First-principles data

| compound | space group | case | method | remark | result |
|---|---|---|---|---|---|
| orthorhombic Ba$_{2}$Ge | #62 | Nd$_{Ba}$, multiplicity 4, Wyckoff letter c, fractional position 0.15, 0.25, 0.58 | HSE06 hybrid DFT | further charges may be stable; 4f levels left out | charge-state transition level (0/+) referenced to the VBM 0.31 eV; charge-state transition level (0/+) under the CBM 0.00 eV |
| AgNb2S4 | P3m1 | - | r2SCAN+rVV10 | - | avg. Bader vol. (Ag) 19.5 Å3; avg. Bader vol. (Nb) 13.0 Å3; avg. Bader vol. (S) 21.6 Å3 |
| cubic Lu$_{2}$Si$_{2}$O$_{7}$ (lutetium pyrosilicate) | #227 | - | MACE-MPA-0 (machine-learned potential) | - | bulk modulus 224 GPa |
| rhombohedral In$_{3}$GaGe$_{4}$O$_{14}$ | #166 | - | rev-vdW-DF2 | doubtful: it includes the strain energy of another functional's geometry | ΔH$_{f}$ -1.75 eV atom⁻¹ |